First-principles data

DFT (PBE) gives hexagonal In<sub>3</sub>Al (space group P-6m2) a conventional cell volume of 98.90 Å³ and a number of atoms in the cell of 4.